{"compound": "Sr3Ag2Si4", "space_group": "C2/m", "method": "r2SCAN meta-GGA", "mean Bader charge (Sr) [e]": 1.40, "mean Bader charge (Ag) [e]": -0.74, "mean Bader charge (Si) [e]": -0.68}
{"compound": "vanadium tungsten aluminum carbide (V3WAl2C2)", "space_group": "P3m1", "method": "AM05+SOC", "remark": "doubtful: it includes the strain energy of another functional's geometry", "formation energy [eV/atom]": -0.44}
{"compound": "GdHg3 intermetallic", "space_group": "P6_3/mmc", "method": "r2SCAN meta-GGA", "states at the Fermi level [per eV per atom]": 0.48}
{"compound": "Ba2RbIO6", "space_group": "R-3", "method": "r2SCAN meta-GGA", "electrons per atom (filled shells, O 2p)": 5.2, "band centre from the valence band top (filled shells, O 2p) [eV]": -1.84}
{"compound": "BiB2O4F", "space_group": "P3_2", "system": "beryllium-on-boron substitution, Wyckoff position 3a (0.02, 0.4, 0.45)", "method": "r²SCAN with HSE06 band edges", "remark": "further charges may be stable", "emission width at 300 K (electron capture at charge 0) [eV]": 0.76}
{"compound": "SbO5S", "space_group": "P-1", "system": "(100) facet, O-terminated, with S, O, 2 O and O beneath, from the bulk band edges", "method": "HSE06 hybrid DFT", "surface ionization energy [eV]": 8.92}
{"compound": "MgRuCuGa", "space_group": "F-43m", "method": "r2SCAN meta-GGA", "volume [Å³/atom]": 13.8}
{"compound": "Sc6Rh2Pd intermetallic", "space_group": "Fmmm", "method": "r2SCAN meta-GGA", "calculated band gap [eV]": 0.00}